First-principles data

1. trigonal Mn2Sb2O7: r²SCAN+U density 5.89 g/cm³
2. Ti3Co4Ag in R-3m, no. 166: DFT-r2SCAN density 7.883 g/cm³, mean distance to the nearest neighbour 2.453 Å, lattice constant a 4.163 Å, lattice constant c 20.51 Å, mean distance from the Ag site to its 14 nearest neighbours 2.747 Å